Computed values

1. CdInPS (R3m), free holes: r²SCAN + SOC Seebeck coefficient S at T = 300 K and doping concentration 1e+18 cm⁻³ 467 μV K⁻¹, Seebeck coefficient S at T = 300 K and doping concentration 1e+19 cm⁻³ 282 μV K⁻¹, Seebeck coefficient S at T = 300 K and doping concentration 1e+20 cm⁻³ 138 μV K⁻¹, Seebeck coefficient S at T = 300 K and doping concentration 1e+21 cm⁻³ 44 μV K⁻¹
2. Tm(HCO2)3 (R3m), free holes: r²SCAN + SOC Seebeck coefficient S at T = 300 K and doping concentration 1e+18 cm⁻³ 782 μV K⁻¹, Seebeck coefficient S at T = 300 K and doping concentration 1e+19 cm⁻³ 584 μV K⁻¹, Seebeck coefficient S at T = 300 K and doping concentration 1e+20 cm⁻³ 385 μV K⁻¹, Seebeck coefficient S at T = 300 K and doping concentration 1e+21 cm⁻³ 188 μV K⁻¹